compound	symmetry	method	conventional cell volume (36 atoms) [Å³]
cesium potassium manganese fluoride (CsKMnF6)	F-43m	PBE+U	668.9